Calculated properties

Al-W compound AlW₃ in Fm-3m, no. 225 by DFT (PBEsol) -> cell volume V (16 atoms) 245.9 Å³, volume per atom 15.37 Å³
grumiplucite (Bi2HgS4) in C2/m by r2SCAN+rVV10 -> unit-cell volume 709.8 Å³, number of formula units Z 4, volume per atom 25.35 Å³